Ni2In3Bi [Fmm2] by PBEsol+DMFT => electronic specific heat coefficient 8.952 mJ/(mol K²)
PtFeP2 [P2_1/m] by PBEsol+DMFT => electronic specific heat coefficient 8.880 mJ/(mol K²)
MoFe2ScN [P4/mmm], using the MoFe2GaN cell parameters by PBEsol+DMFT => electronic specific heat coefficient 33.255 mJ/(mol K²)
stannite Cu2HgGeTe4 [I-42m] by r2SCAN+rVV10 => E_hull 1 meV/atom, cohesive energy E_c 3.01 eV atom⁻¹, N(E_F) 0.03 per eV per atom, Sommerfeld parameter γ from the bare DOS at E_F 0.56 mJ/(mol K²), ρ_calc 6.71 g/cm3, spin-orbit-corrected formation energy per atom -0.123 eV atom⁻¹; vs expt.: density = 6.783 g/cm³ (stannite, 300 K, X-ray)